crystal, symmetry, functional, result
CSi3, P3m1, DFT-PBE, unit-cell volume (4 atoms) 59.70 Å³; volume per atom 14.93 Å³
Ta-In compound Ta4In, C2/m, DFT-r2SCAN, cell volume V 186.7 Å³; number of formula units Z 2
AlSiTe, R-3m, DFT (LDA), volume of the conventional unit cell (hexagonal axes) 476.5 Å³; number of formula units Z 6; volume per atom 26.47 Å³
radium gadolinium gold selenide RaGdAuSe3, Cmcm, r²SCAN+rVV10, cell volume V (24 atoms) 662.2 Å³